Simulation summary

PBEsol+U run on IrPr3O7 in Cmcm (remark: has imaginary modes; without LO-TO splitting) finished: maximum zone-center phonon frequency (no LO-TO splitting) = 683 cm-1
r2SCAN+rVV10 with HSE06 band edges run on antimony thiophosphate (SbPS4) in P-1, point defect Va(S), site 2i at 0.2 0.87 0.75 (remark: further charges may be stable) finished: 0–0 transition energy for electron capture starting from charge state +2 = 1.73 eV, lattice relaxation energy for electron capture by the +2 charge state = 0.87 eV, mean phonon energy of the q → q − 1 electron-capture transition with q = +2 = 18 meV, Huang–Rhys factor S (lower bound, electron capture, q = +2) = 49.7, classical NMP barrier (e⁻ capture, initial charge state +2) = 0.21 eV, luminescence band maximum for radiative capture of an electron by the defect with charge +2 = 0.86 eV
r2SCAN run on In6Y2La in P6/mmm finished: average volume per atom = 26 Å^3/atom
HSE06 with spin–orbit coupling run on NbS2Br2 in P-1, holes finished: S at carrier concentration 1e+18 cm⁻³ and T = 600 K = 732 μV K⁻¹, S at carrier concentration 1e+19 cm⁻³ and T = 600 K = 534 μV K⁻¹, S at carrier concentration 1e+20 cm⁻³ and T = 600 K = 335 μV K⁻¹, S at carrier concentration 1e+21 cm⁻³ and T = 600 K = 136 μV K⁻¹
r2SCAN+rVV10 run on UEr3Cs3S8 in R-3m finished: μ_net without 4f moments = 0.00 μB per formula unit
LDA run on Hf3S3Se2Te in P3m1 finished: heat of formation = -1.4 eV/atom
HSE06 run on barium trimolybdate (BaMo3O10) in P21/c finished: calculated band-gap energy = 3.9 eV
r2SCAN run on InRu2La6 in C2/m finished: CIE L* = 80, a* value = -2, yellowness (b*) = 0.00, C* = 2
mBJ run on spinel nickel orthogermanate, point defect Sn(Ni), 25% Sn (remark: doubtful: the moment doesn't fit the electron count, so bands are partly filled on this k-mesh) finished: cell spin magnetic moment = 5.058 μB, largest local spin magnetic moment μ_spin = 1.694 μB
r2SCAN run on Cu2BaO2 in I41/amd, excess electron self-trapped as a small polaron (remark: no self-trapped carrier was found) finished: energy gain upon self-trapping = 0.00 eV
HSE06 run on bixbyite In2O3 in Ia-3, F on O's site next to a vacancy of O finished: total magnetisation (charge state +3) = 0 μB, total magnetisation (charge state +2) = 1 μB, total magnetisation (charge state +1) = 0 μB
r2SCAN run on Pd2CuZn3Ga3 in P-62m finished: EFG Vzz (Pd) = -1.10 ×10²¹ V/m², ηQ(Pd) = 0.00, modulus of the palladium nuclear quadrupole coupling e²Qq/h = 17.5 MHz, position of the highest-frequency peak in the palladium NQR spectrum = 5.26 MHz, EFG Vzz (Cu) = 1.76 ×10²¹ V/m², ηQ(Cu) = 0.00